Computed values

Pt_Co substitutional defect at the interface between CoSi2(110) and Si(110), 1.59 x 10^14 cm^-2 by hybrid DFT (HSE06) (remark: an idealized interface; the same calculation in r2SCAN failed its lab check) → electron barrier 0.44 eV, hole barrier 0.71 eV
oP10-CrB4(101)/cubic BaSe(100) interface by r²SCAN+rVV10 (remark: this method failed a lab check: work of separation) → work of separation 0.76 J/m²
TaNi2Ga in Fm-3m by hybrid DFT (HSE06) → computed band gap 0.00 eV
Y7MnBr12 in R-3 by r²SCAN+rVV10 → mean Bader charge (Y) 1.72 e, mean Bader charge (Mn) -2.85 e, mean Bader charge (Br) -0.77 e
Bi11Co2O20 in P1 by r²SCAN+U → electron mass (at 16° from b) 5.3 m_e, electron mass (at 17° from c) 7.9 m_e, electron mass (at 16° from the normal to the bc plane) 12 m_e
NaAgCdGeSe4 in I-4, ε_[100] = +0.5%, uniaxial by evGW@r²SCAN → computed band gap 2.21 eV
TaVMo6 in Cmmm by DFT (r2SCAN) → states at Fermi level with spin-orbit coupling 0.44 per eV per atom
(20-1)-oriented Ba2MgB2S6 surface in C2/m, terminated by S over B, from the bulk band edges by DFT (r2SCAN) → surface ionization energy 5.57 eV
Sr2Co12P7 in P-6 by DFT (r2SCAN) → states at the Fermi level per eV per atom of its element (Sr 4d) 0.14, states at the Fermi level per eV per atom of its element (Co 3d) 0.32, states at the Fermi level per eV per atom of its element (P 3p) 0.10
Ti2Mn3Ge in P6_3/mmc by DFT (r2SCAN) → electrons per atom (filled shells, Ti 3d) 2.9, band centre from the Fermi level (filled shells, Ti 3d) -1.57 eV, electrons per atom (filled shells, Mn 3d) 5.8, band centre from the Fermi level (filled shells, Mn 3d) -2.55 eV, electrons per atom (filled shells, Ge 4s) 1.4, band centre from the Fermi level (filled shells, Ge 4s) -9.64 eV
YbZnSn in P63mc, (10-10) surface, 11.9 Å film by r²SCAN+SOC (remark: doubtful: it includes the strain energy of another functional's geometry) → surface energy 1.23 J/m²
Sc2TiN3 in C2/m, (10-1) surface by DFT (r2SCAN) → work function 2.39 eV
Ca3MoO6 in R-3 by DFT (r2SCAN) → band edge's slope at 300 K (conduction edge at a fixed lattice) -0.27 meV/K, band edge's zero point shift (conduction edge at a fixed lattice) -304 meV, band edge's shift at 300 K (conduction edge at a fixed lattice) -338 meV
Co3PdSb8 in P2/m by DFT (r2SCAN) → absorption of a small sphere in water (400 to 700 nm) 8.3 μm²/μm³, absorption of a small sphere in water (700 to 1350 nm) 3.5 μm²/μm³
Hf2Mn7 in C2/m by DFT (r2SCAN) → states at the Fermi level per eV per atom of its element (Hf 5d) 0.83, states at the Fermi level per eV per atom of its element (Mn 3d) 0.64
KCo2PdBr8 in P-1 by r²SCAN+U+rVV10 → energy above hull 99 meV/atom, density 4.41 g/cm³